According to DFT (r2SCAN), YSb5O14(100) surface (No. 62) has a surface formation energy of 0.69 J m⁻².
At the hybrid DFT (HSE06) level, RbKHgSe (No. 216) shows a calculated E_g^dir of 2.65 eV, a bandgap calculated with spin–orbit coupling (SOC) of 2.40 eV and a calculated smallest direct gap including spin–orbit coupling (SOC) of 2.40 eV.
According to r2SCAN+U, BaLa2MnO5 (No. 140) has a rigidity modulus of 52 GPa and an elastic modulus of 135 GPa.
According to DFT (r2SCAN), Sr2Fe3O3Se2(110) surface (No. 55) (a half-occupied layer of Fe termination above Se) has a surface LUMO depth below the bulk conduction band minimum of 0.12 eV and a mean of the two principal surface stresses (tension positive) of 0.1 N/m.
According to DFT (r2SCAN), HfSnO4 (No. 65) has a r2SCAN Boltzmann-transport lattice thermal conductivity κ_l along the best-conducting direction at room temperature of 46.77 W m⁻¹ K⁻¹.
According to DFT (r2SCAN), TaNi14Si (No. 123) has a spontaneous magnetization of 0.41 T.
At the DFT (r2SCAN) level, Sc12Co6Te (No. 204) shows a C11 of 115 GPa, a C12 of 58.8 GPa and a C44 of 39.8 GPa.
According to DFT (r2SCAN), VFe6Al5 (C2/m) has a density of states at the Fermi level of 0.43 per eV per atom.
At the DFT (r2SCAN) level, AuRhS2 (No. 166) shows an E_form of -0.50 eV/atom.
At the r2SCAN+rVV10 level, amorphous Si84B10Ba6 oxynitride with 68% N (remark: a learned potential made the glass) shows a clamped-ion relative permittivity of 3.37 and a zero-frequency dielectric constant of 7.41.
According to hybrid DFT (HSE06), ZrCoSi2 (R-3m) has a second-order elastic constant C13 of 100.3 GPa, a second-order elastic constant C33 of 258.8 GPa, a second-order elastic constant C44 of 106.6 GPa, a polycrystalline Poisson's ratio ν (Hill average) of 0.263, a longitudinal sound speed in the polycrystalline material of 7.228 km s⁻¹ and a transverse acoustic velocity v_T in polycrystalline form of 4.099 km s⁻¹.
At the DFT (r2SCAN) level, YAg6In6 (Immm) shows an average net Bader charge per Y atom of 1.58 e, an average net Bader charge per Ag atom of -0.34 e and an average net Bader charge per In atom of 0.08 e.
At the HSE06 + spin-orbit coupling level, electrons in the conduction band of RbNa2BO3 (No. 59) shows a Seebeck coefficient S at T = 900 K and doping concentration 1e+18 cm⁻³ of -539 uV/K, a Seebeck coefficient S at T = 900 K and doping concentration 1e+19 cm⁻³ of -342 uV/K and a Seebeck coefficient S at T = 900 K and doping concentration 1e+20 cm⁻³ of -159 uV/K.
According to DFT (r2SCAN), Ba2PrRuO6 (C2/m) (remark: without LO-TO splitting) has a highest Γ-point phonon frequency of 755 cm^-1.
At the PBE+D3 level, IrS2 (No. 62) shows an E_form of -0.48 eV/atom. Experimentally, IrS2 (Pnma) has a formation enthalpy of -133.1 kJ/mol (orthorhombic, 298 K).
According to DFT (r2SCAN), La2SnS5 (No. 55) has an electron density-of-states effective mass of 0.19 m_0, an effective density of states in the conduction band at room temperature of 2.1e+18 cm⁻³, a splitting between the lowest and second-lowest conduction bands of 0.83 eV, an effective hole mass of 0.70 m_0, a valence-band density-of-states effective mass of 1.2 m_0 and an effective density of states in the valence band at room temperature of 3.5e+19 cm⁻³.
According to r2SCAN with HSE06 band edges, a sodium-site vacancy in K3NaTh2O6 (No. 15) (remark: further charges may be stable) has an unpaired electron count at charge 0 of 1 and an unpaired electron count at charge -1 of 0.00.
At the DFT (r2SCAN) level, MgSn (Amm2) shows a wavelength of the dip in reflectivity of 480 nm and a reflectance at the local minimum of the reflection spectrum of 74 %.
At the DFT (r2SCAN) level, amorphous Al0.56B0.44O1.286N0.143 (remark: a learned potential made the glass) shows a zero-frequency dielectric constant of 6.211.
At the rev-vdW-DF2 level, LiSn2As2 (No. 166) shows a V/N of 23.6 Å³/atom.
At the r2SCAN+rVV10 level, Sr2PdHg (No. 225) shows a K_0 of 42 GPa.
At the HSE06 + spin-orbit coupling level, an In0.0625Al0.9375As0.3125P0.6875/In0.1875Al0.0625Ga0.75P heterostructure on a (001) GaAs substrate shows a conduction band offset ΔE_c (positive if lower in In0.0625Al0.9375As0.3125P0.6875) of 0.306 eV, a valence band offset ΔE_v (positive if lower in In0.1875Al0.0625Ga0.75P) of -0.357 eV, a calculated band gap of In0.0625Al0.9375As0.3125P0.6875 of 1.92 eV and a calculated band gap of In0.1875Al0.0625Ga0.75P of 1.86 eV.
At the hybrid DFT (HSE06) level, In10AlGaP12 (No. 8) shows an average nearest-neighbor distance around Al (CN = 4) of 2.416 Å and an average nearest-neighbor distance around Ga (CN = 4) of 2.422 Å.
At the DFT (r2SCAN) level, Y3Pt2Ga9 (No. 71) shows a reflectance at 450 nm of 56 %, a reflectance at 550 nm of 56 %, a reflectance at 633 nm of 57 % and a reflectance at 650 nm of 57 %.
At the r2SCAN+U shifted to the HSE06 gap level, PbCd2Ni2O6 (No. 12) shows a refractive index in the long-wavelength limit of 2.23, an optical dielectric constant of 4.96, an index of refraction at 589 nm of 2.35, a double refraction at long wavelengths of 0.044, a birefringence at a wavelength of 589 nm of 0.072 and a direct absorption edge (α = 1 μm⁻¹) of 2.73 eV.
At the r2SCAN+U+rVV10 level, Mn(SO4)2(110) surface (No. 12) (O termination above O and S, from the bulk band edges) shows a VBM depth below vacuum of 9.21 eV.
At the DFT-PBEsol level, In2CoNiSn2 (No. 160) (under biaxial strain of +0.8% in the (11-20) plane) shows a V/N of 19.2 Å³/atom.
At the DFT (r2SCAN) level, FrBi(CO3)2 (No. 15) shows an electron effective mass at 8° from [10−1] of 2.4 m_0, an electron effective mass along b of 3.8 m_0 and an electron effective mass at 22° from [101] of 3.8 m_0.
At the HISS level, chalcopyrite CuGaSe2 (under biaxial strain of +1% in the (100) plane) shows a lowest zone-center optical phonon frequency (negative if imaginary) of 68.58 cm^-1.
According to r2SCAN+rVV10, RbAgCaCl4 (P21/m) has an E_above_hull of 70 meV atom⁻¹, an E_coh of 3.65 eV/atom and a density of 3.23 g/cm3.
At the DFT (r2SCAN) level, AuTi5N4 (R-3m) shows a rigidity modulus of 126 GPa, an elastic modulus of 321 GPa, a lateral contraction ratio ν of 0.28, a density of 7.41 g/cm3, a bulk modulus −V(∂P/∂V) of 239 GPa and a universal anisotropy index A^U of 0.28.
At the r2SCAN+rVV10 level, a neutral antimony-site vacancy in ordered Sb2Se1.5S1.5 (No. 26) (Wyck. 2b, frac. coords. 0.5 0.42 0.94, Sb-rich environment) shows an E_f (unrelaxed) of 3.85 eV and a Δμ_tot of 1 μ_B.